formula, symmetry, functional, result
Pd₄SnY, Pbam, r²SCAN, Y 4d partial density of states at the Fermi level per eV per Y atom 0.58; Pd 4d partial density of states at the Fermi level per eV per Pd atom 0.25; Sn 5s partial density of states at the Fermi level per eV per Sn atom 0.067; Sn 5p partial density of states at the Fermi level per eV per Sn atom 0.60
Hf₂Sn, Cmmm, r²SCAN, Hf 5d partial density of states at the Fermi level per eV per Hf atom 0.71; Sn 5s partial density of states at the Fermi level per eV per Sn atom 0.011; Sn 5p partial density of states at the Fermi level per eV per Sn atom 0.13
AgHfZn₁₄, Amm2, r²SCAN, Hf 5d partial density of states at the Fermi level per eV per Hf atom 0.96; Ag 4d partial density of states at the Fermi level per eV per Ag atom 0.041; Zn 3d partial density of states at the Fermi level per eV per Zn atom 0.007
FeHfRhSn, F4̄3m, r²SCAN, Hf 5d partial density of states at the Fermi level per eV per Hf atom 0.27; Fe 3d partial density of states at the Fermi level per eV per Fe atom 0.65; Rh 4d partial density of states at the Fermi level per eV per Rh atom 0.25; Sn 5s partial density of states at the Fermi level per eV per Sn atom 0.013; Sn 5p partial density of states at the Fermi level per eV per Sn atom 0.13
Ho₂In, P6₃/mmc, r²SCAN, Ho 5d partial density of states at the Fermi level per eV per Ho atom 1.17; In 5s partial density of states at the Fermi level per eV per In atom 0.013; In 5p partial density of states at the Fermi level per eV per In atom 0.25
B₂CeNiRu₂, Cmmm, r²SCAN, Ce 5d partial density of states at the Fermi level per eV per Ce atom 0.43; Ce 4f partial density of states at the Fermi level per eV per Ce atom 1.58; Ni 3d partial density of states at the Fermi level per eV per Ni atom 0.30; Ru 4d partial density of states at the Fermi level per eV per Ru atom 0.25; B 2p partial density of states at the Fermi level per eV per B atom 0.19
NiPSb, P2₁3, r²SCAN, Ni 3d partial density of states at the Fermi level per eV per Ni atom 0.20; Sb 5s partial density of states at the Fermi level per eV per Sb atom 0.020; Sb 5p partial density of states at the Fermi level per eV per Sb atom 0.21; P 3p partial density of states at the Fermi level per eV per P atom 0.23
La₄PS₃, I4/mmm, r2SCAN+rVV10, La 5d partial density of states at the Fermi level per eV per La atom 0.66; La 4f partial density of states at the Fermi level per eV per La atom 0.15; P 3p partial density of states at the Fermi level per eV per P atom 0.094; S 3p partial density of states at the Fermi level per eV per S atom 0.053